Computed values

We ran r²SCAN+rVV10 on Br8Pb2PuRb (P2/m) and found that its net moment is 5.00 μB/formula unit.

When CuInO4Zr (R3m) is calculated with r2SCAN, the net moment is 0.00 μB/formula unit.

When Cu2Si (Immm) is calculated with r2SCAN, the net moment is 0.00 μB/formula unit.

When elpasolite Cl6Cs2LaLi is calculated with r²SCAN+rVV10, the net moment is 0.00 μB/formula unit.